DFT results

Formula & Space group & Case & Method & Result \\
\hline
FeGa & P6$_{3}$/mmc, no. 194 & - & DFT (r2SCAN) & mass density 7.91 g/cm^3; decomposition energy (negative if stable) 59 meV/atom; cohesive energy 3.81 eV per atom; total DOS at the Fermi energy 0.29 per eV per atom \\
KTbP$_{4}$O$_{12}$ & P2$_{1}$, no. 4 & - & DFT (r2SCAN) & ratio of bulk modulus to shear modulus 1.37; longitudinal sound velocity v$_{L}$ 5.53 km s⁻¹; v$_{t}$ 3.36 km s⁻¹; average speed of sound 3.71 km s⁻¹; Θ$_{D}$ 468 K; κ$_{L}$,min 1.2 W/m-K \\
ordered K$_{0.5}$Na$_{0.5}$Mg$_{0.25}$Zn$_{0.75}$P & Fmm2, no. 42 & - & r²SCAN+D4 & mean clamped-ion dielectric constant 7.038; direction-averaged n(0) 2.653 \\
BaAg$_{2}$SiTe$_{4}$ & I222, no. 23 & - & hybrid DFT (HSE06) & calculated lowest direct bandgap 0.18 eV; calculated E$_{gap}$ with SO coupling 0.27 eV; calculated minimum vertical band gap in the presence of SOC 0.27 eV \\
Zr3NiPdCuAl3 & P-6 & - & vdW-DF-C09 & V/N 16.5 Å3/atom \\
C6H8N2O2 & P21/c & at 4.5 GPa & HSE06+D3(BJ) & lowest Γ-point phonon frequency excluding acoustic modes (imaginary reported as negative) 71.54 cm⁻¹ \\
Rb(O$_{2}$)$_{3}$ & C2/c, no. 15 & - & DFT (r2SCAN) & closest O–O contact distance 1.24 Å; NN Rb–O separation 3.03 Å \\
ZnGa$_{4}$GeSi$_{3}$O$_{15}$ & P2$_{1}$/m, no. 11 & carriers: electrons & hybrid DFT (HSE06) & effective mass m* of electrons along the axis of smallest mass from the HSE06 hybrid functional 0.34 m₀; HSE06 electron effective mass along the heaviest direction 0.63 m₀; assured DOS mass m$_{d}$* for electrons from HSE06 0.48 m₀; electron complexity factor (HSE06) 1; assured Fermi surface complexity factor for electrons from HSE06 1; HSE06 minimum direct CB1–CB2 splitting near the CBM 1.23 eV \\